Computed values

Co (P4<sub>1</sub>32, cubic)
functional: r2SCAN meta-GGA
heat capacity C<sub>v</sub> at 50 K: 5.3 J/(mol K)
heat capacity C<sub>v</sub> at 100 K: 14.1 J/(mol K)
heat capacity C<sub>v</sub> at 200 K: 21.1 J/(mol K)
heat capacity C<sub>v</sub> at 298 K: 23.1 J/(mol K)
heat capacity C<sub>v</sub> at 600 K: 24.5 J/(mol K)
heat capacity C<sub>v</sub> at 1000 K: 24.8 J/(mol K)
expt.: Co (P63/mmc): heat capacity = 25.2 J/(mol K) (solid)

CuMg<sub>2</sub>GaSe<sub>4</sub> (I-42m, tetragonal)
functional: r2SCAN meta-GGA
heat capacity C<sub>v</sub> at 50 K: 63.2 J/(mol K)
heat capacity C<sub>v</sub> at 100 K: 123.2 J/(mol K)
heat capacity C<sub>v</sub> at 200 K: 172.0 J/(mol K)
heat capacity C<sub>v</sub> at 298 K: 185.6 J/(mol K)
heat capacity C<sub>v</sub> at 600 K: 196.0 J/(mol K)
heat capacity C<sub>v</sub> at 1000 K: 198.4 J/(mol K)

Pt<sub>2</sub>Sc<sub>2</sub>O<sub>7</sub> (Fd-3m, cubic)
functional: r2SCAN meta-GGA
heat capacity C<sub>v</sub> at 50 K: 20 J/(mol K)
heat capacity C<sub>v</sub> at 100 K: 69 J/(mol K)
heat capacity C<sub>v</sub> at 200 K: 152 J/(mol K)
heat capacity C<sub>v</sub> at 298 K: 199 J/(mol K)
heat capacity C<sub>v</sub> at 600 K: 251 J/(mol K)
heat capacity C<sub>v</sub> at 1000 K: 265 J/(mol K)

beta-MnO<sub>2</sub>
functional: r2SCAN+U
heat capacity C<sub>v</sub> at 50 K: 2.1 J/(mol K)
heat capacity C<sub>v</sub> at 100 K: 12.9 J/(mol K)
heat capacity C<sub>v</sub> at 200 K: 36.6 J/(mol K)
heat capacity C<sub>v</sub> at 298 K: 51.3 J/(mol K)
heat capacity C<sub>v</sub> at 600 K: 67.2 J/(mol K)
heat capacity C<sub>v</sub> at 1000 K: 72.0 J/(mol K)
expt.: heat capacity = 54 J/(mol K) (β, 298 K)

alpha-Na3PO4 (P-421c)
functional: r2SCAN meta-GGA
heat capacity C<sub>v</sub> at 50 K: 27.2 J/(mol K)
heat capacity C<sub>v</sub> at 100 K: 75.2 J/(mol K)
heat capacity C<sub>v</sub> at 200 K: 123.2 J/(mol K)
heat capacity C<sub>v</sub> at 298 K: 148.0 J/(mol K)
heat capacity C<sub>v</sub> at 600 K: 180.0 J/(mol K)
heat capacity C<sub>v</sub> at 1000 K: 191.2 J/(mol K)
expt.: heat capacity = 153 J/(mol K) (298 K)

AuInSe<sub>2</sub> (P4<sub>2</sub>/m, tetragonal)
functional: r2SCAN+rVV10
heat capacity C<sub>v</sub> at 50 K: 48.4 J/(mol K)
heat capacity C<sub>v</sub> at 100 K: 74.4 J/(mol K)
heat capacity C<sub>v</sub> at 200 K: 91.6 J/(mol K)
heat capacity C<sub>v</sub> at 298 K: 96.0 J/(mol K)
heat capacity C<sub>v</sub> at 600 K: 98.8 J/(mol K)
heat capacity C<sub>v</sub> at 1000 K: 99.6 J/(mol K)

tetragonal LaOF (P4/nmm)
functional: r2SCAN meta-GGA
heat capacity C<sub>v</sub> at 50 K: 12.0 J/(mol K)
heat capacity C<sub>v</sub> at 100 K: 33.3 J/(mol K)
heat capacity C<sub>v</sub> at 200 K: 56.4 J/(mol K)
heat capacity C<sub>v</sub> at 298 K: 65.1 J/(mol K)
heat capacity C<sub>v</sub> at 600 K: 72.0 J/(mol K)
heat capacity C<sub>v</sub> at 1000 K: 73.8 J/(mol K)

C4H2N3O4Rb (P21/c)
functional: r2SCAN+rVV10
heat capacity C<sub>v</sub> at 50 K: 49 J/(mol K)
heat capacity C<sub>v</sub> at 100 K: 88 J/(mol K)
heat capacity C<sub>v</sub> at 200 K: 133 J/(mol K)
heat capacity C<sub>v</sub> at 298 K: 168 J/(mol K)
heat capacity C<sub>v</sub> at 600 K: 249 J/(mol K)
heat capacity C<sub>v</sub> at 1000 K: 300 J/(mol K)

monoclinic ZnWO<sub>4</sub>
functional: r2SCAN meta-GGA
heat capacity C<sub>v</sub> at 50 K: 18.0 J/(mol K)
heat capacity C<sub>v</sub> at 100 K: 48.0 J/(mol K)
heat capacity C<sub>v</sub> at 200 K: 88.8 J/(mol K)
heat capacity C<sub>v</sub> at 298 K: 111.6 J/(mol K)
heat capacity C<sub>v</sub> at 600 K: 136.8 J/(mol K)
heat capacity C<sub>v</sub> at 1000 K: 144.6 J/(mol K)
expt.: heat capacity = 30 cal/(mol K) (298 K)

cubic Mg<sub>3</sub>P<sub>2</sub>
functional: r2SCAN meta-GGA
heat capacity C<sub>v</sub> at 50 K: 15.5 J/(mol K)
heat capacity C<sub>v</sub> at 100 K: 53.0 J/(mol K)
heat capacity C<sub>v</sub> at 200 K: 95.5 J/(mol K)
heat capacity C<sub>v</sub> at 298 K: 110.0 J/(mol K)
heat capacity C<sub>v</sub> at 600 K: 121.0 J/(mol K)
heat capacity C<sub>v</sub> at 1000 K: 123.5 J/(mol K)

Mg<sub>7</sub>FeSi<sub>4</sub>O<sub>16</sub> (P-1, triclinic)
functional: r2SCAN+U
heat capacity C<sub>v</sub> at 50 K: 28 J/(mol K)
heat capacity C<sub>v</sub> at 100 K: 137 J/(mol K)
heat capacity C<sub>v</sub> at 200 K: 350 J/(mol K)
heat capacity C<sub>v</sub> at 298 K: 473 J/(mol K)
heat capacity C<sub>v</sub> at 600 K: 619 J/(mol K)
heat capacity C<sub>v</sub> at 1000 K: 666 J/(mol K)

WNiP<sub>2</sub> (P6<sub>3</sub>/mmc, hexagonal)
functional: r2SCAN meta-GGA
heat capacity C<sub>v</sub> at 50 K: 14.8 J/(mol K)
heat capacity C<sub>v</sub> at 100 K: 41.6 J/(mol K)
heat capacity C<sub>v</sub> at 200 K: 73.6 J/(mol K)
heat capacity C<sub>v</sub> at 298 K: 86.4 J/(mol K)
heat capacity C<sub>v</sub> at 600 K: 96.0 J/(mol K)
heat capacity C<sub>v</sub> at 1000 K: 98.4 J/(mol K)

HgZnS<sub>2</sub> (Pmc2<sub>1</sub>, orthorhombic)
functional: r2SCAN meta-GGA
heat capacity C<sub>v</sub> at 50 K: 34.4 J/(mol K)
heat capacity C<sub>v</sub> at 100 K: 59.2 J/(mol K)
heat capacity C<sub>v</sub> at 200 K: 84.4 J/(mol K)
heat capacity C<sub>v</sub> at 298 K: 92.0 J/(mol K)
heat capacity C<sub>v</sub> at 600 K: 97.6 J/(mol K)
heat capacity C<sub>v</sub> at 1000 K: 99.2 J/(mol K)

Ba3Si4P6 (P21/m)
functional: r2SCAN meta-GGA
heat capacity C<sub>v</sub> at 50 K: 82 J/(mol K)
heat capacity C<sub>v</sub> at 100 K: 159 J/(mol K)
heat capacity C<sub>v</sub> at 200 K: 246 J/(mol K)
heat capacity C<sub>v</sub> at 298 K: 282 J/(mol K)
heat capacity C<sub>v</sub> at 600 K: 312 J/(mol K)
heat capacity C<sub>v</sub> at 1000 K: 320 J/(mol K)

rhombohedral neodymium aluminum borate (NdAl3(BO3)4)
functional: r2SCAN meta-GGA
heat capacity C<sub>v</sub> at 50 K: 22 J/(mol K)
heat capacity C<sub>v</sub> at 100 K: 82 J/(mol K)
heat capacity C<sub>v</sub> at 200 K: 208 J/(mol K)
heat capacity C<sub>v</sub> at 298 K: 292 J/(mol K)
heat capacity C<sub>v</sub> at 600 K: 414 J/(mol K)
heat capacity C<sub>v</sub> at 1000 K: 462 J/(mol K)

GaGeAsS (P3m1)
functional: r2SCAN+rVV10
heat capacity C<sub>v</sub> at 50 K: 26.4 J/(mol K)
heat capacity C<sub>v</sub> at 100 K: 54.4 J/(mol K)
heat capacity C<sub>v</sub> at 200 K: 82.4 J/(mol K)
heat capacity C<sub>v</sub> at 298 K: 91.2 J/(mol K)
heat capacity C<sub>v</sub> at 600 K: 97.6 J/(mol K)
heat capacity C<sub>v</sub> at 1000 K: 98.8 J/(mol K)

Cd2SnSiP4 (I-4)
functional: r2SCAN meta-GGA
heat capacity C<sub>v</sub> at 50 K: 52.0 J/(mol K)
heat capacity C<sub>v</sub> at 100 K: 98.4 J/(mol K)
heat capacity C<sub>v</sub> at 200 K: 153.6 J/(mol K)
heat capacity C<sub>v</sub> at 298 K: 175.2 J/(mol K)
heat capacity C<sub>v</sub> at 600 K: 192.8 J/(mol K)
heat capacity C<sub>v</sub> at 1000 K: 196.8 J/(mol K)

high-pressure orthorhombic FeP<sub>4</sub>
functional: r2SCAN meta-GGA
heat capacity C<sub>v</sub> at 50 K: 5.0 J/(mol K)
heat capacity C<sub>v</sub> at 100 K: 31.0 J/(mol K)
heat capacity C<sub>v</sub> at 200 K: 78.5 J/(mol K)
heat capacity C<sub>v</sub> at 298 K: 99.5 J/(mol K)
heat capacity C<sub>v</sub> at 600 K: 117.5 J/(mol K)
heat capacity C<sub>v</sub> at 1000 K: 122.0 J/(mol K)

BaSeS<sub>3</sub> (Pnma, orthorhombic)
functional: r2SCAN+rVV10
heat capacity C<sub>v</sub> at 50 K: 43.5 J/(mol K)
heat capacity C<sub>v</sub> at 100 K: 79.0 J/(mol K)
heat capacity C<sub>v</sub> at 200 K: 106.5 J/(mol K)
heat capacity C<sub>v</sub> at 298 K: 115.5 J/(mol K)
heat capacity C<sub>v</sub> at 600 K: 122.5 J/(mol K)
heat capacity C<sub>v</sub> at 1000 K: 124.0 J/(mol K)

CrFeP (Pnma, orthorhombic)
functional: r2SCAN meta-GGA
heat capacity C<sub>v</sub> at 50 K: 4.5 J/(mol K)
heat capacity C<sub>v</sub> at 100 K: 24.3 J/(mol K)
heat capacity C<sub>v</sub> at 200 K: 51.9 J/(mol K)
heat capacity C<sub>v</sub> at 298 K: 62.7 J/(mol K)
heat capacity C<sub>v</sub> at 600 K: 71.4 J/(mol K)
heat capacity C<sub>v</sub> at 1000 K: 73.5 J/(mol K)

CsAlF<sub>4</sub> (P-62m, hexagonal)
functional: r2SCAN meta-GGA
heat capacity C<sub>v</sub> at 50 K: 31.8 J/(mol K)
heat capacity C<sub>v</sub> at 100 K: 62.4 J/(mol K)
heat capacity C<sub>v</sub> at 200 K: 102.0 J/(mol K)
heat capacity C<sub>v</sub> at 298 K: 121.8 J/(mol K)
heat capacity C<sub>v</sub> at 600 K: 141.0 J/(mol K)
heat capacity C<sub>v</sub> at 1000 K: 146.4 J/(mol K)

GaAlO<sub>2</sub> (R-3m, rhombohedral)
functional: r2SCAN meta-GGA
heat capacity C<sub>v</sub> at 50 K: 9.2 J/(mol K)
heat capacity C<sub>v</sub> at 100 K: 24.8 J/(mol K)
heat capacity C<sub>v</sub> at 200 K: 52.8 J/(mol K)
heat capacity C<sub>v</sub> at 298 K: 71.2 J/(mol K)
heat capacity C<sub>v</sub> at 600 K: 90.8 J/(mol K)
heat capacity C<sub>v</sub> at 1000 K: 96.4 J/(mol K)

NiPtHfO<sub>6</sub> (P4<sub>2</sub>nm, tetragonal)
functional: r2SCAN+U
heat capacity C<sub>v</sub> at 50 K: 27.0 J/(mol K)
heat capacity C<sub>v</sub> at 100 K: 69.3 J/(mol K)
heat capacity C<sub>v</sub> at 200 K: 135.0 J/(mol K)
heat capacity C<sub>v</sub> at 298 K: 171.0 J/(mol K)
heat capacity C<sub>v</sub> at 600 K: 207.9 J/(mol K)
heat capacity C<sub>v</sub> at 1000 K: 217.8 J/(mol K)

AgMnVO<sub>4</sub> (Pnma, orthorhombic)
functional: r2SCAN+U
heat capacity C<sub>v</sub> at 50 K: 35.0 J/(mol K)
heat capacity C<sub>v</sub> at 100 K: 73.5 J/(mol K)
heat capacity C<sub>v</sub> at 200 K: 116.9 J/(mol K)
heat capacity C<sub>v</sub> at 298 K: 137.9 J/(mol K)
heat capacity C<sub>v</sub> at 600 K: 162.4 J/(mol K)
heat capacity C<sub>v</sub> at 1000 K: 170.1 J/(mol K)

MgMnB2O5 (P-1)
functional: r2SCAN+U
heat capacity C<sub>v</sub> at 50 K: 14.4 J/(mol K)
heat capacity C<sub>v</sub> at 100 K: 51.3 J/(mol K)
heat capacity C<sub>v</sub> at 200 K: 108.0 J/(mol K)
heat capacity C<sub>v</sub> at 298 K: 140.4 J/(mol K)
heat capacity C<sub>v</sub> at 600 K: 189.0 J/(mol K)
heat capacity C<sub>v</sub> at 1000 K: 208.8 J/(mol K)

CdZn<sub>4</sub>Se<sub>5</sub> (I-4m2, tetragonal)
functional: r2SCAN meta-GGA
heat capacity C<sub>v</sub> at 50 K: 88 J/(mol K)
heat capacity C<sub>v</sub> at 100 K: 171 J/(mol K)
heat capacity C<sub>v</sub> at 200 K: 224 J/(mol K)
heat capacity C<sub>v</sub> at 298 K: 238 J/(mol K)
heat capacity C<sub>v</sub> at 600 K: 246 J/(mol K)
heat capacity C<sub>v</sub> at 1000 K: 248 J/(mol K)

In8As7P (F-43m)
functional: r2SCAN+rVV10
heat capacity C<sub>v</sub> at 50 K: 144 J/(mol K)
heat capacity C<sub>v</sub> at 100 K: 264 J/(mol K)
heat capacity C<sub>v</sub> at 200 K: 354 J/(mol K)
heat capacity C<sub>v</sub> at 298 K: 378 J/(mol K)
heat capacity C<sub>v</sub> at 600 K: 394 J/(mol K)
heat capacity C<sub>v</sub> at 1000 K: 397 J/(mol K)

BaMg<sub>4</sub>Si<sub>3</sub> (P4/mmm, tetragonal)
functional: r2SCAN meta-GGA
heat capacity C<sub>v</sub> at 50 K: 35.2 J/(mol K)
heat capacity C<sub>v</sub> at 100 K: 100.8 J/(mol K)
heat capacity C<sub>v</sub> at 200 K: 163.2 J/(mol K)
heat capacity C<sub>v</sub> at 298 K: 181.6 J/(mol K)
heat capacity C<sub>v</sub> at 600 K: 195.2 J/(mol K)
heat capacity C<sub>v</sub> at 1000 K: 197.6 J/(mol K)

Fe(PO<sub>4</sub>)F (C2/c, monoclinic)
functional: r2SCAN+U
heat capacity C<sub>v</sub> at 50 K: 18.9 J/(mol K)
heat capacity C<sub>v</sub> at 100 K: 53.2 J/(mol K)
heat capacity C<sub>v</sub> at 200 K: 99.4 J/(mol K)
heat capacity C<sub>v</sub> at 298 K: 124.6 J/(mol K)
heat capacity C<sub>v</sub> at 600 K: 156.1 J/(mol K)
heat capacity C<sub>v</sub> at 1000 K: 167.3 J/(mol K)

MoOF3 (Cm)
functional: r2SCAN+U+rVV10
heat capacity C<sub>v</sub> at 50 K: 18.0 J/(mol K)
heat capacity C<sub>v</sub> at 100 K: 47.0 J/(mol K)
heat capacity C<sub>v</sub> at 200 K: 81.0 J/(mol K)
heat capacity C<sub>v</sub> at 298 K: 97.5 J/(mol K)
heat capacity C<sub>v</sub> at 600 K: 116.0 J/(mol K)
heat capacity C<sub>v</sub> at 1000 K: 121.0 J/(mol K)

BaIrTeO<sub>6</sub> (P312, trigonal)
functional: r2SCAN meta-GGA
heat capacity C<sub>v</sub> at 50 K: 36.0 J/(mol K)
heat capacity C<sub>v</sub> at 100 K: 76.5 J/(mol K)
heat capacity C<sub>v</sub> at 200 K: 135.0 J/(mol K)
heat capacity C<sub>v</sub> at 298 K: 170.1 J/(mol K)
heat capacity C<sub>v</sub> at 600 K: 207.9 J/(mol K)
heat capacity C<sub>v</sub> at 1000 K: 217.8 J/(mol K)

β-NiB<sub>4</sub>O<sub>7</sub>
functional: r2SCAN+U
heat capacity C<sub>v</sub> at 50 K: 6 J/(mol K)
heat capacity C<sub>v</sub> at 100 K: 30 J/(mol K)
heat capacity C<sub>v</sub> at 200 K: 92 J/(mol K)
heat capacity C<sub>v</sub> at 298 K: 148 J/(mol K)
heat capacity C<sub>v</sub> at 600 K: 238 J/(mol K)
heat capacity C<sub>v</sub> at 1000 K: 274 J/(mol K)